First-principles data

According to revTPSS, TaW4Ru (space group P4mm) has a magnetic moment per formula unit of 0.00 μB.